Simulation summary

Q: What does DFT (r2SCAN) give for Y3MgIr2PtZn2 (Amm2, no. 38)?
A: The hyperbolic window width is 0.00 eV and the avg. Im ε_inter for λ from 800 to 2500 nm is 42.

Q: What does DFT (r2SCAN) give for Y2NiAu3Ga4 (P-4m2)?
A: The hyperbolic window width is 0.00 eV and the avg. Im ε_inter for λ from 800 to 2500 nm is 28.

Task: estimate the DFT (r2SCAN) result for BaY2Zn3 (P4/mmm, no. 123).
Answer: hyperbolic window width 0.00 eV and avg. Im ε_inter for λ from 800 to 2500 nm 29

Task: estimate the DFT (r2SCAN) result for InGa5 (P4/mmm, no. 123).
Answer: hyperbolic window width 0.00 eV and avg. Im ε_inter for λ from 800 to 2500 nm 57